Calculated properties

We ran DFT-r2SCAN on lead fluoride sulfate [C2/c, #15] and found that its C44 is 24.8 GPa, its C55 is 18.9 GPa, its C66 is 16.6 GPa, its C15 is -8.9 GPa, its C25 is 3.9 GPa and its C35 is -0.1 GPa.
When Mn$_2$TbO$_5$ [Pbam, #55] is calculated with r2SCAN+U, the C44 is 101 GPa, the C55 is 85.9 GPa and the C66 is 81.4 GPa.